Simulation summary

PBEsol gives AlAs2B (No. 160) a unit cell volume (hexagonal axes) of 432.5 Å³, a number of formula units Z of 6 and a volume per atom of 18.02 Å³.

revPBE gives InTe (indium monotelluride) (No. 225) a unit cell volume of 255.9 Å³ and a number of formula units Z of 4.

r2SCAN+D3(BJ) predicts that tetradymite-type Sb2SeTe2 has a unit cell volume (hexagonal axes, 15 atoms) of 462.2 Å³.

SCAN predicts that β-germanium telluride has a unit cell volume of 208.2 Å³ and a number of formula units Z of 4.